DFT results

monoclinic HfZrO (P2₁/c) by r2SCAN with the coupling to phonons → electronic specific heat coefficient γ calculated with r2SCAN 2.42 mJ/(mol K²)
monoclinic Nd₃Rh₃Si (C2/m) by r2SCAN with the coupling to phonons → electronic specific heat coefficient γ calculated with r2SCAN 11.35 mJ/(mol K²)
monoclinic Hf₃ZrN₂ (Pm) by r2SCAN with the coupling to phonons → electronic specific heat coefficient γ calculated with r2SCAN 8.22 mJ/(mol K²)